Computed values

Task: estimate the r²SCAN result for K3H3BrCl2I3 [P1, no. 1].
Answer: cell volume (Z = 1) 452.1 Å³

Q: What does r²SCAN give for Al2Nb3O [P4132, no. 213]?
A: The cell volume is 349.0 Å³ and the number of formula units Z is 4.

Task: estimate the PET-OMAD-S (machine-learned potential) result for Nb3AlCN [P-3m1].
Answer: cell volume 156.5 Å³ and number of atoms in the cell 12

Task: estimate the r²SCAN result for Fe6Sn23 [Fm-3m].
Answer: cell volume 2673 Å³ and number of formula units Z 4

Q: What does HSE give for PbSi4GeC4 [Cm, no. 8]?
A: The cell volume (20 atoms) is 266.5 Å³.

Q: What does r²SCAN give for NpNi4Cd [F-43m]?
A: The cell volume is 340.8 Å³, the number of atoms in the cell is 24 and the volume per atom is 14.20 Å³.

Q: What does r2SCAN+U give for Ba4MnO5 [Cmcm]?
A: The cell volume is 773.6 Å³, the number of formula units Z is 4 and the volume per atom is 19.34 Å³.

Q: What does r2SCAN+rVV10 give for ThTl2Se3 [P21/m, no. 11]?
A: The cell volume (Z = 2) is 382.8 Å³.

Task: estimate the r²SCAN result for TlAgTe [Pnma].
Answer: cell volume (Z = 4) 341.9 Å³ and volume per atom 28.49 Å³

Q: What does MACE-MPA-0 (machine-learned potential) give for Ca4Ga6O13 [I-43m]?
A: The cell volume (Z = 2) is 754.4 Å³ and the volume per atom is 16.40 Å³.

Q: What does r²SCAN give for Au2BaSb2 [I4/mmm, no. 139]?
A: The cell volume is 270.4 Å³ and the number of formula units Z is 2.

Q: What does GGA-PBEsol give for In2Cu2Au7 [C2/m, no. 12]?
A: The cell volume is 397.5 Å³ and the number of atoms in the cell is 22.